Calculations on iron diantimonide in Pnnm, orthorhombic with r2SCAN yield a unit cell volume of 126.4 Å³ and a number of atoms in the cell of 6.
With HSE06, we obtain for CoNiB$_2$ in C2/m, monoclinic a conventional cell volume (Z = 4) of 122.5 Å³ and a volume per atom of 7.657 Å³.
Calculations on MgZnF4 in Cmmm with LDA yield a unit cell volume of 128.3 Å³ and a number of atoms in the cell of 12.
Calculations on Ga$_4$Al$_3$InAs$_6$P$_2$ in Cm, monoclinic with GFN1-xTB (tight binding) yield a conventional cell volume of 734.1 Å³ and a number of formula units Z of 2.
Calculations on Rb2PtP2 in Cmcm with SCAN+rVV10 yield a unit cell volume of 562.5 Å³ and a number of formula units Z of 4.
Calculations on KCoIO$_6$ in Imma, orthorhombic with r2SCAN+U yield a cell volume V (36 atoms) of 468.4 Å³ and a volume per atom of 13.01 Å³.
With r2SCAN, we obtain for ordered Ge$_{0.375}$Si$_{0.625}$ in R3m, rhombohedral a cell volume V (hexagonal axes) of 504.7 Å³ and a number of atoms in the cell of 24.
Calculations on In$_4$SbAs$_3$Si$_4$S$_4$ in R3m, rhombohedral with PET-OMat-S (machine-learned potential) yield a volume of the conventional unit cell (hexagonal axes, 48 atoms) of 1238 Å³ and a volume per atom of 25.79 Å³.
With MACE-MPA-0 (machine-learned potential), we obtain for Fe$_2$Co$_3$Pt$_3$Ni$_4$ in P$\bar{1}$, triclinic a volume of the unit cell of 150.0 Å³, a number of formula units Z of 1 and a volume per atom of 12.50 Å³.
With MACE-MPA-0 (machine-learned potential), we obtain for BaSrSnTiO$_6$ in F$\bar{4}$3m, cubic a unit cell volume (40 atoms) of 535.2 Å³.
With SevenNet-0 (machine-learned potential), we obtain for Sc2Pb in P63/mmc a unit-cell volume of 143.5 Å³ and a number of atoms in the cell of 6.
With r2SCAN, we obtain for Hg$_5$Se$_4$Te in R3m, rhombohedral a unit cell volume (hexagonal axes) of 925.1 Å³ and a number of formula units Z of 3.
With PBEsol, we obtain for FeCoNi in I4mm, tetragonal a volume of the conventional unit cell (6 atoms) of 63.87 Å³.
Calculations on tetragonal PTO with PBE yield a cell volume V of 70.27 Å³ and a number of atoms in the cell of 5.
Calculations on CsAuP in C2/m, monoclinic with r2SCAN yield a unit-cell volume (12 atoms) of 369.0 Å³ and a volume per atom of 30.75 Å³.
Calculations on BaSeSO$_6$ in R3, rhombohedral with r2SCAN+D3(BJ) yield a conventional cell volume (hexagonal axes) of 593.5 Å³ and a number of formula units Z of 3.
With r2SCAN, we obtain for LiSc$_3$Zr$_4$Tc$_{16}$ in P3m1, trigonal a volume of the unit cell of 401.3 Å³, a number of atoms in the cell of 24 and a volume per atom of 16.72 Å³.
With MACE-MPA-0 (machine-learned potential), we obtain for YCo$_3$AlSi in P6$_3$/mmc, hexagonal a cell volume V (12 atoms) of 169.6 Å³ and a volume per atom of 14.13 Å³.
With r2SCAN, we obtain for Mg4Rh2SnGe in P-6m2 a unit cell volume of 146.5 Å³ and a number of formula units Z of 1.
Calculations on HfPtPdCu in I$\bar{4}$m2, tetragonal with PBEsol yield a unit cell volume of 120.7 Å³ and a number of atoms in the cell of 8.
With PBEsol, we obtain for BaSrPb$_2$O$_6$ in I$\bar{4}$2m, tetragonal a conventional cell volume of 303.1 Å³, a number of formula units Z of 2 and a volume per atom of 15.15 Å³.
Calculations on BiGaSe$_3$ in P2$_1$/m, monoclinic with r2SCAN+rVV10 yield a unit cell volume of 290.0 Å³ and a number of formula units Z of 2.
With r2SCAN+D3(BJ), we obtain for lithium hexachloroiridate(IV) in R$\bar{3}$, rhombohedral a unit cell volume (hexagonal axes, 27 atoms) of 547.5 Å³.
Calculations on Th2Tc2CoNiSi4 in Ibam with r2SCAN yield a unit-cell volume (Z = 4) of 672.0 Å³ and a volume per atom of 16.80 Å³.
Calculations on ThZrBi in I4/mmm with r2SCAN+rVV10 yield a volume of the conventional unit cell (Z = 4) of 337.2 Å³ and a volume per atom of 28.10 Å³.
Calculations on Ti$_4$PdPt$_3$Ge$_4$ in P$\bar{4}$3m, cubic with BEEF-vdW yield a volume of the unit cell of 216.2 Å³ and a number of atoms in the cell of 12.
Calculations on Ta2Ni3S8 in Pbam with r2SCAN+rVV10 yield a unit cell volume (Z = 2) of 472.4 Å³.
Calculations on NiTh$_2$N$_3$ in Immm, orthorhombic with r2SCAN yield a cell volume (Z = 2) of 170.9 Å³.
Calculations on InGaAlAs$_3$ in P6$_3$mc, hexagonal with PET-OMat-S (machine-learned potential) yield a volume of the unit cell (12 atoms) of 307.1 Å³.
Calculations on 3C-silicon carbide in F$\bar{4}$3m, cubic with r2SCAN yield a conventional cell volume (8 atoms) of 82.67 Å³ and a volume per atom of 10.33 Å³.
Calculations on Na$_2$CdHfSe$_2$Te$_2$ in Fmm2, orthorhombic with r2SCAN+D3(BJ) yield a cell volume V (32 atoms) of 1077 Å³.
With r2SCAN, we obtain for MgInGa$_4$S$_8$ in F$\bar{4}$3m, cubic a cell volume V (Z = 4) of 1124 Å³.